Computed values

Compound; Symmetry; Case; Functional; Remark; Result
L12 Cu3Au; Pm-3m; dilute Pd solute; DFT-r2SCAN; "it replaces Au; with a chemical potential of -0.17 eV for the replaced atom"; solution energy E_sol (elemental solute reference) -0.48 eV
NaCdSb; Pnma; -; HSE06 + spin-orbit coupling; -; "intrinsic thermopower at room temperature -392 μV K⁻¹; intrinsic thermopower at 600 K -268 μV K⁻¹; intrinsic thermopower at 900 K -202 μV K⁻¹"
Cl4 Cs1 In1 Zn1; P2₁/m, No. 11; -; r2SCAN+rVV10; -; stiffness coefficient c46 0.2 GPa
CsBiSnS3; P21/m; 119Sn Mössbauer spectrum; r2SCAN+rVV10; -; "δ(Sn) relative to CaSnO₃ or SnO₂ 2.75 mm/s; ΔE_Q(Sn) 1.18 mm/s; principal component of the electric field gradient at the tin site -14.2 ×10²¹ V/m²; EFG asymmetry parameter η at the Sn site 0.03"
Ru4 Sc5 Sn1; P4/mmm, No. 123; -; DFT-r2SCAN; -; "volume-normalised absorption cross-section of a small spherical particle in water over 400–700 nm 13 μm²/μm³; volume-normalised absorption cross-section of a small spherical particle in water over 700–1350 nm 6.8 μm²/μm³"
Al2 Ir1 Rh1; Fm3̄m, No. 225; -; BEEF-vdW; -; enthalpy of formation -1.03 eV atom⁻¹
Ca1 Cu2 P4; I4/mmm, No. 139; -; DFT-PBEsol; -; lowest optical phonon frequency at Γ (imaginary shown as negative) 67.34 1/cm
Li4Ca(BO3)2; Pnnm; interstitial H, in the growth that favours it most; r2SCAN with HSE06 band edges; -; formation energy ΔE_f with the Fermi level at the center of the bandgap 1.71 eV